{"formula": "P-3m1 PdTe2(0001) on Fm-3m BaTe(100)", "xc": "r2SCAN+rVV10", "remark": "this method failed a lab check: work of separation", "interface separation energy [J/m^2]": 0.478}
{"formula": "cubic ScAs(100) on a tetragonal SnO2(100) substrate", "xc": "r2SCAN+rVV10", "remark": "this method failed a lab check: work of separation", "interface separation energy [J/m^2]": 1.04}
{"formula": "cubic Ra(110) on a tetragonal CrO2(100) substrate", "xc": "r2SCAN+rVV10", "interface separation energy [J/m^2]": 3.50, "shortest nearest-neighbor distance across the interface [Å]": 2.47, "work function difference (Ra minus CrO2) [eV]": -4.12}
{"formula": "monoclinic As2Se3(010) on an orthorhombic Ba3P4(110) substrate", "xc": "r2SCAN+rVV10", "interface separation energy [J/m^2]": 0.657, "shortest nearest-neighbor distance across the interface [Å]": 2.34, "interfacial dipole [eV]": 1.74}
{"formula": "V(110) deposited on lithium niobate-type LiTaO3(10−10)", "xc": "r2SCAN+rVV10", "remark": "this method failed a lab check: a work of adhesion's change between two substrates", "work of interfacial separation per unit area [J/m^2]": 2.27, "W_adh (upper limit 2 × metal surface energy) [J/m^2]": 2.27, "contact angle (CA) [degrees]": 103}
{"formula": "cubic LaNi2(111) on a rhombohedral Fe2O3(0001) substrate", "xc": "r2SCAN+rVV10", "remark": "this method failed a lab check: work of separation", "interface separation energy [J/m^2]": 3.49}
{"formula": "trigonal SnSe2(0001) on an orthorhombic OsP2(010) substrate", "xc": "r2SCAN+rVV10", "interface separation energy [J/m^2]": 0.61, "shortest nearest-neighbor distance across the interface [Å]": 2.22, "interfacial dipole [eV]": 0.38}
{"formula": "cubic VIr3(110) on a rhombohedral GeTe(11-20) substrate", "xc": "r2SCAN+rVV10", "remark": "this method failed a lab check: work of separation", "interface separation energy [J/m^2]": 3.02}
{"formula": "monoclinic TaTe2(20-1) on a hexagonal V2AlC(0001) substrate", "xc": "r2SCAN+rVV10", "interface separation energy [J/m^2]": 2.07, "shortest nearest-neighbor distance across the interface [Å]": 2.58, "work function difference (TaTe2 minus V2AlC) [eV]": -0.0142}
{"formula": "rhombohedral AlF3(10-14) on an orthorhombic Sr2Nb2O7(010) substrate", "xc": "r2SCAN+rVV10", "interface separation energy [J/m^2]": 0.97, "shortest nearest-neighbor distance across the interface [Å]": 1.95, "interfacial dipole [eV]": 4.63}
{"formula": "tetragonal In(101) on a tetragonal TbPO4(100) substrate", "xc": "r2SCAN+rVV10", "remark": "this method failed a lab check: work of separation", "interface separation energy [J/m^2]": 0.48}
{"formula": "R-3m RbYS2(10-14) on P21/c La2SiO5(010)", "xc": "r2SCAN+rVV10", "interface separation energy [J/m^2]": 0.75, "shortest nearest-neighbor distance across the interface [Å]": 2.17, "interfacial dipole [eV]": 0.17}
{"formula": "hexagonal Dy(10-10) on an orthorhombic GeSe(001) substrate, fit 2", "xc": "r2SCAN+rVV10", "remark": "this method failed a lab check: work of separation", "interface separation energy [J/m^2]": 2.04}
{"formula": "tetragonal Hf2Ge(101) on a tetragonal Ba4Sb2O(001) substrate", "xc": "r2SCAN+rVV10", "remark": "this method failed a lab check: work of separation", "interface separation energy [J/m^2]": 1.15}
{"formula": "TiAl(101) deposited on Hf-terminated orthorhombic perovskite-type SrHfO3(101)", "xc": "r2SCAN+rVV10", "remark": "this method failed a lab check: a work of adhesion's change between two substrates", "work of interfacial separation per unit area [J/m^2]": 1.63, "W_adh (upper limit 2 × metal surface energy) [J/m^2]": 1.63, "contact angle (CA) [degrees]": 102}
{"formula": "orthorhombic FeSe2(101) on a cubic Ge(110) substrate", "xc": "r2SCAN+rVV10", "interface separation energy [J/m^2]": 1.34, "shortest nearest-neighbor distance across the interface [Å]": 2.39}
{"formula": "P6222 TaGe2(0001) on P-6m2 WC(11-20)", "xc": "r2SCAN+rVV10", "interface separation energy [J/m^2]": 3.99, "shortest nearest-neighbor distance across the interface [Å]": 2.12, "work function difference (TaGe2 minus WC) [eV]": -0.131}
{"formula": "orthorhombic Ag3PS4(010) on a tetragonal CaMoO4(112) substrate", "xc": "r2SCAN+rVV10", "interface separation energy [J/m^2]": 0.48, "shortest nearest-neighbor distance across the interface [Å]": 2.59, "interfacial dipole [eV]": 0.28}
{"formula": "P63/mmc LaSeF(10-10) on P-4m2 Ga2AsP(100) [zincblende (110)]", "xc": "r2SCAN+rVV10", "interface separation energy [J/m^2]": 0.562, "shortest nearest-neighbor distance across the interface [Å]": 1.91, "interfacial dipole [eV]": -0.626}
{"formula": "cubic ZnSe(110) on a cubic Ca3BiN(110) substrate", "xc": "r2SCAN+rVV10", "interface separation energy [J/m^2]": 0.58, "shortest nearest-neighbor distance across the interface [Å]": 2.68}
{"formula": "cubic Li(100) on a cubic YP(100) substrate", "xc": "r2SCAN+rVV10", "interface separation energy [J/m^2]": 1.08, "shortest nearest-neighbor distance across the interface [Å]": 2.33, "work function difference (Li minus YP) [eV]": -1.03}
{"formula": "trigonal La2O3(0001) on a tetragonal Ba2HfS4(001) substrate", "xc": "r2SCAN+rVV10", "interface separation energy [J/m^2]": 0.72, "shortest nearest-neighbor distance across the interface [Å]": 2.58, "interfacial dipole [eV]": 0.29}
{"formula": "cubic ZrIr3(100) on a cubic Yb(100) substrate", "xc": "r2SCAN+rVV10", "interface separation energy [J/m^2]": 3.96, "shortest nearest-neighbor distance across the interface [Å]": 2.83}
{"formula": "cubic Pt(111) on an orthorhombic Pd3B(010) substrate", "xc": "r2SCAN+rVV10", "interface separation energy [J/m^2]": 3.11, "shortest nearest-neighbor distance across the interface [Å]": 2.62, "work function difference (Pt minus Pd3B) [eV]": 1.47}
{"formula": "orthorhombic PtSi(011) on a hexagonal BN(0001) substrate", "xc": "r2SCAN+rVV10", "remark": "this method failed a lab check: work of separation", "interface separation energy [J/m^2]": 0.35}
{"formula": "bilayer ZrNCl", "xc": "r2SCAN+rVV10", "separation work [J/m^2]": 0.242, "tangential interface stiffness (K_t) [GPa/nm]": 11.4, "interlayer gap measured between outermost atom centers [Å]": 3.01}
{"formula": "cubic AlAs(110) on a rhombohedral BiFeO3(11-20) substrate", "xc": "r2SCAN+rVV10", "interface separation energy [J/m^2]": 1.99, "shortest nearest-neighbor distance across the interface [Å]": 1.75, "interfacial dipole [eV]": 0.34}
{"formula": "cubic K2PtCl6(110) on a cubic TiCoSb(110) substrate", "xc": "r2SCAN+rVV10", "interface separation energy [J/m^2]": 1.81, "shortest nearest-neighbor distance across the interface [Å]": 2.26, "interfacial dipole [eV]": 0.94}
{"formula": "tetragonal YB4(100) on a cubic Au(100) substrate", "xc": "r2SCAN+rVV10", "interface separation energy [J/m^2]": 2.88, "shortest nearest-neighbor distance across the interface [Å]": 2.08, "work function difference (YB4 minus Au) [eV]": -1.39}
{"formula": "cubic Nb3Te(111) on an orthorhombic TiSi(001) substrate", "xc": "r2SCAN+rVV10", "interface separation energy [J/m^2]": 3.61, "shortest nearest-neighbor distance across the interface [Å]": 2.43, "work function difference (Nb3Te minus TiSi) [eV]": -0.32}
{"formula": "P63/mmc BaAgSb(11-20) on P-3m1 CaMg2Sb2(0001)", "xc": "r2SCAN+rVV10", "interface separation energy [J/m^2]": 0.889, "shortest nearest-neighbor distance across the interface [Å]": 2.79, "interfacial dipole [eV]": -0.000550}
{"formula": "monoclinic LaNbO4(110) on a monoclinic BiVO4(11-1) substrate", "xc": "r2SCAN+rVV10", "interface separation energy [J/m^2]": 1.96, "shortest nearest-neighbor distance across the interface [Å]": 2.32, "interfacial dipole [eV]": -1.58}